Q: What does PBEsol give for NaAlPb2O6 (R3) (on the lattice of NaFePb2O6)?
A: The lowest optical phonon at the zone centre (negative if imaginary) is 118.9 cm⁻¹.

Task: estimate the r²SCAN result for CuGeC (P3, #143) (remark: the magnetic order is undecided).
Answer: net magnetic moment 0.01 μB per atom